First-principles data

Calculations on the (310) surface of rutile-type silica with DFT-r2SCAN yield a surface energy of 1.66 J m-2. Experimentally, SiO2 (amorphous) has a mean surface energy of 0.259 J/m² (296 K, surface in air, HF solution calorimetry).
Calculations on Al8Cr4Tb (I4/mmm, tetragonal) with DFT-r2SCAN yield a mean-field ordering temperature excluding 4f moments of 2800 K, a Curie–Weiss temperature excluding 4f moments of -1570 K, a total magnon bandwidth W_mag of 596 meV and a fastest spin-wave speed of 140 km/s.
With DFT-r2SCAN, we obtain for tetragonal Heusler SnFeRh2 a volume-normalised absorption cross-section of a small spherical particle in water over 400–700 nm of 12 μm²/μm³ and a volume-normalised absorption cross-section of a small spherical particle in water over 700–1350 nm of 5.4 μm²/μm³.
With DFT-r2SCAN, we obtain for CaMg2MnH8 (P-3m1) an energy above the convex hull of 26 meV atom⁻¹, an atomisation energy per atom of 2.62 eV/atom and a D_calc of 2.31 g/cm³.
Calculations on Ga4In2TeS3Se2 (Cm, monoclinic) (under +1.5% shear between [010] and [001]) with r²SCAN+D3(BJ) yield a calculated smallest valence-to-conduction band gap at the same k-point of 1.469 eV.
Calculations on GaAlP2 (P-4m2) with DFT-r2SCAN yield a min. optical phonon freq. at Γ (imag. as negative) of 133.8 cm-1, a Tr(κ_L)/3 at 300 K of 53.50 W/m-K, a κ_L perpendicular to c at 300 K of 57.10 W/m-K, a phonon thermal conductivity along the c-axis at 300 K of 46.29 W/m-K and an average lattice thermal conductivity of the isotopically pure crystal at 300 K of 55.12 W/m-K.
Calculations on CoLaC2 (P4/nmm, tetragonal) with DFT-PBEsol yield a heat of formation of -0.13 eV/atom.
With r²SCAN+rVV10, we obtain for BeLaRbSe3 (Cmcm, orthorhombic) a nearest-neighbour Be–Se distance of 2.21 angstrom, a nearest-neighbour La–Se distance of 2.95 angstrom and a nearest-neighbour Rb–Se distance of 3.46 angstrom.
Calculations on tetragonal hafnium oxide with DD-RSH-CAM yield a calculated bandgap energy of 7.32 eV. Measurements on HfO2 (monoclinic, P21/c) find a band gap of 6.0 eV (approximate).
With r²SCAN+rVV10, we obtain for KBiPdCl6 (P312) a nearest-neighbour Pd–Cl distance of 2.53 angstrom, a nearest-neighbour Bi–Cl distance of 2.72 angstrom and a nearest-neighbour K–Cl distance of 3.08 angstrom.
With r²SCAN with HSE06 band edges, we obtain for silver(III) oxide (Fdd2, orthorhombic) a p-type doping limit above the VBM of 0.68 eV and an n-type pinning energy below the conduction band minimum of -1.26 eV.
With r²SCAN+rVV10, we obtain for the (11-21) surface of CdMg5S6 (P31m, trigonal) a surface energy of 0.91 J m-2.
Calculations on Ta2MgSe6 (Imm2, orthorhombic) with DFT-r2SCAN (remark: without LO-TO splitting) yield an ω_max(Γ) of 279 cm-1.
Calculations on trirutile VTa2O6 (temperature: 300) with Boltzmann equation in r²SCAN+U yield an average phonon linewidth-to-frequency ratio at 300 K from the Boltzmann transport equation with r2SCAN+U of 2.01 % and a wave-like tunneling fraction of the lattice thermal conductivity at 300 K from the Boltzmann transport equation with r2SCAN+U of 5.38 %.
With r²SCAN+rVV10, we obtain for KI (Fm-3m) a heat of formation of -1.69 eV/atom. In experiments on KI (Fm-3m), the formation enthalpy is -1.699 eV/atom (298 K).
Calculations on a C49-TiSi2 contact to InGaAs2(110) with DFT-r2SCAN yield a γ_int of 0.51 J m-2.
Calculations on silver niobate (Cmcm, orthorhombic) with DFT-r2SCAN yield a principal component of the electric field gradient at the niobium site of 0.43 ×10²¹ V/m², a quadrupole asymmetry parameter for niobium of 0.65, a Nb quadrupolar coupling constant C_Q (absolute value) of 3.29 MHz and a highest nuclear quadrupole resonance frequency of niobium of 0.530 MHz.
With DFT-r2SCAN, we obtain for SrRa2F6 (Immm, orthorhombic) an energy separation between the two highest valence bands of 0.00 eV.
With r²SCAN with HSE06 band edges, we obtain for S on the Zn site in Zn4Se3S (P-43m, cubic) (under the most favorable growth conditions for the defect) a formation energy at the VBM for charge state +2 of 1.90 eV, a formation energy at the VBM for charge state +1 of 1.93 eV, a formation energy at the VBM for charge state 0 of 2.39 eV, a formation energy at the VBM for charge state -1 of 4.09 eV and a formation energy at the VBM for charge state -2 of 5.80 eV.
With r²SCAN+rVV10 with HSE06 band edges, we obtain for the Ga4GeO8(20-1) (C2/m)/Sr3As4(010) (Fdd2) heterojunction a band offset VBM(Ga4GeO8) − VBM(Sr3As4) of -3.93 eV and a band offset CBM(Ga4GeO8) − CBM(Sr3As4) of -0.81 eV.
Calculations on BiPd2Y (Fm-3m, cubic) with HSE06 + spin-orbit coupling yield an undoped Seebeck coefficient at 300 K of 6 μV/K, an undoped Seebeck coefficient at 600 K of 10 μV/K and an undoped Seebeck coefficient at 900 K of 12 μV/K.
With DFT-r2SCAN, we obtain for stannite Cu2CdSiTe4 (I-42m) a calculated smallest valence-to-conduction band gap at the same k-point of 0.740 eV.
With r²SCAN+SOC, we obtain for TaPtIn (F-43m) an electron effective mass of 0.31 m_e.
With DFT-r2SCAN, we obtain for Zn9LaCa2 (R-3m, rhombohedral) a partial DOS of Ca 3d states at E_F per eV and Ca atom of 0.63, a partial DOS of La 5d states at E_F per eV and La atom of 0.93, a partial DOS of La 4f states at E_F per eV and La atom of 0.13 and a partial DOS of Zn 3d states at E_F per eV and Zn atom of 0.008.
Calculations on InSc3BaN2 (P4/nmm, tetragonal) with DFT-r2SCAN yield a D_calc of 4.89 g/cm³, an energy above the convex hull of competing phases of 177 meV atom⁻¹, an atomisation energy per atom of 5.03 eV/atom and a N(E_F) of 0.24 per eV per atom.
Calculations on Sn2PdRuSr (P4/nmm, tetragonal) with DFT-r2SCAN (remark: metallic, and in good metals electrons carry most of the heat) yield a bulk-to-shear modulus ratio of 2.99, a longitudinal sound velocity of 4.03 km/s, a transverse acoustic velocity of 1.94 km/s, a mean sound speed of 2.18 km/s, a Debye temperature (Θ_D) of 229 K and a minimum lattice thermal conductivity of 0.55 W/m-K.
With HSE06+BSE, we obtain for SnMg4SiO8 (P3m1, trigonal) an electron–hole binding energy of the lowest direct excitonic state of 0.987 eV, an E_opt (first bright exciton) of 4.036 eV and a refractive index at λ = 589 nm from the Bethe–Salpeter equation of 1.788.
With DFT-r2SCAN, we obtain for Pd9Ta2Y (P4/mmm, tetragonal) a nearest-neighbour Ta–Pd distance of 2.71 angstrom, a nearest-neighbour Pd–Pd distance of 2.76 angstrom and a nearest-neighbour Y–Pd distance of 2.81 angstrom.
With DFT-r2SCAN, we obtain for Cu2Pt2Ta (C2/m, monoclinic) a DOS at E_F with SOC of 0.24 per eV per atom and an atomisation energy per atom including spin-orbit effects of 5.56 eV/atom.
With r²SCAN+rVV10, we obtain for MgSrAsI (R-3m, rhombohedral) an energy above the convex hull of 21 meV atom⁻¹, an atomisation energy per atom of 3.50 eV/atom, a D_calc of 4.11 g/cm³ and a heat of formation with spin-orbit effects included of -1.427 eV/atom.
With DFT-r2SCAN, we obtain for Ca2AcBiO6 (R3) a conduction-band density-of-states effective mass of 0.68 m_e, a conduction-band effective DOS at 300 K of 1.4e+19 per cm³, an energy separation between the two lowest conduction bands of 3.31 eV, an effective mass of a hole (m*_h) of 3.9 m_e, a valence band DOS mass of 13 m_e and an effective density of states in the valence band at 300 K of 1.2e+21 per cm³.
With r²SCAN + spin-orbit coupling, we obtain for electrons in Cu2CdGeTe3Se (Cm) (remark: The undoped crystal's own electrons and holes change the coefficient by 10 μV/K or more up to 10¹⁹ per cm³ at 300 K, up to 10¹⁹ at 600 K and up to 10²⁰ at 900 K, and the second set's often at heavier doping and lower temperature too. Those values hang on the gap, and on giving electrons and holes the same relaxation time. r2SCAN usually makes a gap too narrow. HSE06 gives these bands a gap of 0.52 eV) a Seebeck coefficient S at T = 300 K and doping concentration 1e+18 cm⁻³ of -72 μV/K, a Seebeck coefficient S at T = 300 K and doping concentration 1e+19 cm⁻³ of -125 μV/K and a Seebeck coefficient S at T = 300 K and doping concentration 1e+20 cm⁻³ of -54 μV/K.